Simulation summary

Mn [Cmcm]; r2SCAN; resistivity times mean free path along worst axis 55.2 ×10⁻¹⁶ Ω m²
LaMg9Al3 [C2/m, no. 12]; r2SCAN; resistivity times mean free path along worst axis 26.6 ×10⁻¹⁶ Ω m²
VPd6In [P4/mmm, no. 123]; r2SCAN; resistivity times mean free path along worst axis 39.2 ×10⁻¹⁶ Ω m²
V4W2Ga3C3 [C2/c, no. 15]; r2SCAN; resistivity times mean free path along worst axis 32.2 ×10⁻¹⁶ Ω m²
CaCo4Ga8 [I4/mmm]; r2SCAN; resistivity times mean free path along worst axis 25.7 ×10⁻¹⁶ Ω m²
CuPSe2 [Pnma, no. 62]; r2SCAN; resistivity times mean free path along worst axis 83.8 ×10⁻¹⁶ Ω m²
Hf5Rh4Zn [P4/mmm, no. 123]; r2SCAN; resistivity times mean free path along worst axis 24.3 ×10⁻¹⁶ Ω m²
YZrCu [P4/nmm, no. 129]; r2SCAN; resistivity times mean free path along worst axis 49.9 ×10⁻¹⁶ Ω m²
Li8InO6 [R-3, no. 148]; r2SCAN; resistivity times mean free path along worst axis 34.6 ×10⁻¹⁶ Ω m²; spin polarisation of current -100 %
YMn4Si2 [Cmmm, no. 65]; r2SCAN; resistivity times mean free path along worst axis 204 ×10⁻¹⁶ Ω m²
NaLaGa4 [P-6m2]; r2SCAN; resistivity times mean free path along worst axis 216 ×10⁻¹⁶ Ω m²
Sc6As2PSe3 [C2/m, no. 12]; r2SCAN; resistivity times mean free path along worst axis 26.7 ×10⁻¹⁶ Ω m²